First-principles data

[HSE12s] MgO5Si2 (001) (No. 63), t_film = 9.6 Å (remark: doubtful: it includes the strain energy of another functional's geometry): surface energy = 0.9 J/m²
[r²SCAN with hybrid band edges] a-Al0.6In0.4O1.29N0.14/4H-SiC gate stack (remark: a learned potential made the glass): hole barrier = 1.777 eV
[HSE] Se4SnZn2 (No. 111), neutral missing Se atom, 28-atom supercell, referenced to the pure elements (remark: doubtful: it includes the strain energy of another functional's geometry): defect formation energy = 1.7 eV
[r²SCAN] CeS4Th (No. 123): electron density of states mass = 11 m_e, effective density of conduction states at 300 K = 8.9e+20 per cm³, distance to the next conduction band = 0.00 eV, hole mass = 0.69 m_e, hole density of states mass = 2.2 m_e, effective density of valence states at 300 K = 8.1e+19 per cm³
[r²SCAN+rVV10] Sr3Sn2N2 (P21/m): plasma frequency = 2.59 eV, rms Fermi velocity = 5.61 ×10⁵ m/s, resistivity times mean free path = 42.1 ×10⁻¹⁶ Ω m², lowest plasma frequency = 0.46 eV, highest plasma frequency = 4.40 eV, resistivity times mean free path along best axis = 14.6 ×10⁻¹⁶ Ω m²
[r²SCAN+U+rVV10] Br8Co2KPb (No. 148): volume = 31 Å³ per atom
[N12-SX] C6H8B2O4 (No. 2), -1.2% isotropic strain within the (010) plane (remark: doubtful): hole mass (harmonic mean over directions) = 1.626 m_e
[r²SCAN] MgS6Ta3 (No. 182): elastic constant (C11) = 209 GPa, elastic constant (C12) = 53.0 GPa, elastic constant (C13) = 33.0 GPa, elastic constant (C33) = 106 GPa, elastic constant (C44) = 35.3 GPa